Crystal, Space group, Method, Result
CuNi₆W, No. 123, r2SCAN, unscreened Drude ħω_p 2.92 eV; lowest principal unscreened plasma frequency 2.21 eV; −ε_1/ε_2 at 633 nm 0.26; solar absorptance of an opaque sample 33 %; luminous transmittance of a 10 nm thick film 13 %; spectral width of the indefinite-permittivity range 0.00 eV
Ga₂RhMg, No. 63, r2SCAN, unscreened Drude ħω_p 5.05 eV; lowest principal unscreened plasma frequency 3.60 eV; energy of the lowest-lying plasmon 15.79 eV; solar absorptance of an opaque sample 43 %; luminous transmittance of a 10 nm thick film 27 %; spectral width of the indefinite-permittivity range 0.00 eV
SnZr₅Sb₂, No. 140, r2SCAN, unscreened Drude ħω_p 2.52 eV; lowest principal unscreened plasma frequency 1.95 eV; energy of the lowest-lying plasmon 16.89 eV; solar absorptance of an opaque sample 48 %; luminous transmittance of a 10 nm thick film 31 %; spectral width of the indefinite-permittivity range 0.00 eV
Ca2CuSn3, Pmm2, r2SCAN, unscreened Drude ħω_p 3.12 eV; lowest principal unscreened plasma frequency 2.82 eV; energy of the lowest-lying plasmon 12.56 eV; solar absorptance of an opaque sample 52 %; luminous transmittance of a 10 nm thick film 21 %; spectral width of the indefinite-permittivity range 0.05 eV
Ag₄Y₅La, No. 123, r2SCAN, unscreened Drude ħω_p 3.75 eV; lowest principal unscreened plasma frequency 2.69 eV; energy of the lowest-lying plasmon 11.29 eV; −ε_1/ε_2 at 633 nm 0.58; solar absorptance of an opaque sample 37 %; luminous transmittance of a 10 nm thick film 40 %
IrScSb, No. 62, r2SCAN, unscreened Drude ħω_p 3.51 eV; lowest principal unscreened plasma frequency 2.64 eV; energy of the lowest-lying plasmon 18.36 eV; solar absorptance of an opaque sample 50 %; luminous transmittance of a 10 nm thick film 32 %; spectral width of the indefinite-permittivity range 0.00 eV
Zr₂ScSb₂, No. 127, r2SCAN, unscreened Drude ħω_p 1.81 eV; lowest principal unscreened plasma frequency 1.35 eV; energy of the lowest-lying plasmon 16.69 eV; solar absorptance of an opaque sample 48 %; luminous transmittance of a 10 nm thick film 28 %; spectral width of the indefinite-permittivity range 0.00 eV
GaCu₅Pt₂, No. 55, r2SCAN, unscreened Drude ħω_p 5.43 eV; lowest principal unscreened plasma frequency 5.16 eV; −ε_1/ε_2 at 633 nm 0.69; solar absorptance of an opaque sample 31 %; luminous transmittance of a 10 nm thick film 28 %; spectral width of the indefinite-permittivity range 0.00 eV
Ga₃Pt₄Y₂Ge, No. 115, r2SCAN, unscreened Drude ħω_p 3.92 eV; lowest principal unscreened plasma frequency 2.02 eV; energy of the lowest-lying plasmon 14.31 eV; −ε_1/ε_2 at 633 nm 0.20; solar absorptance of an opaque sample 39 %; luminous transmittance of a 10 nm thick film 30 %
Zr4Ir3, R-3m, r2SCAN, unscreened Drude ħω_p 4.42 eV; energy of the lowest-lying plasmon 13.24 eV; solar absorptance of an opaque sample 46 %; luminous transmittance of a 10 nm thick film 28 %; spectral width of the indefinite-permittivity range 0.00 eV; absorptive part ε_2 of the interband dielectric function averaged from 800 to 2500 nm 26
Al₉Ir₂Sr, No. 191, r2SCAN, unscreened Drude ħω_p 3.36 eV; lowest principal unscreened plasma frequency 3.00 eV; energy of the lowest-lying plasmon 15.91 eV; solar absorptance of an opaque sample 47 %; luminous transmittance of a 10 nm thick film 12 %; spectral width of the indefinite-permittivity range 0.15 eV
Ga₉Pt₂Ca₃, No. 71, r2SCAN, unscreened Drude ħω_p 3.84 eV; lowest principal unscreened plasma frequency 2.49 eV; energy of the lowest-lying plasmon 14.10 eV; −ε_1/ε_2 at 633 nm 0.20; solar absorptance of an opaque sample 38 %; luminous transmittance of a 10 nm thick film 21 %